DFT results

crystal, functional, remark, result
"amorphous germanium-tellurium-selenium (50 at.% Ge, 19 at.% Te and 31 at.% Se)", r2SCAN+rVV10, a learned potential made the glass, mean Born charge of Ge 2.10 e; mean Born charge of Se -2.22 e; mean Born charge of Te -1.89 e
"amorphous germanium-phosphorus-tellurium-selenium (15 at.% Ge, 15 at.% P, 35 at.% Te and 35 at.% Se)", r2SCAN+rVV10, a learned potential made the glass, mean Born charge of Ge 2.39 e; mean Born charge of P 0.59 e; mean Born charge of Se -1.23 e; mean Born charge of Te -0.11 e
a-Al-Hf-Si-O (cation ratio Al:Hf:Si = 53:36:11), r2SCAN+rVV10, a learned potential made the glass, mean Born charge of Al 2.89 e; mean Born charge of Hf 4.65 e; mean Born charge of O -2.06 e; mean Born charge of Si 3.37 e
a-Hf₁₂.₆Al₁₁.₅Si₁₀.₇La₂.₂O₅₄.₈N₈.₂, r2SCAN+rVV10, a learned potential made the glass, mean Born charge of Al 2.85 e; mean Born charge of Hf 4.59 e; mean Born charge of La 4.05 e; mean Born charge of N -2.45 e; mean Born charge of O -2.10 e; mean Born charge of Si 3.29 e